First-principles data

At the DFT (LDA) level, BaAl2 (Fd-3m, no. 227) (compare: elements) shows a LDA equilibrium volume of 23.95 Å3/atom and an energy of formation ΔE_f (DFT-LDA) of -0.286 eV atom⁻¹.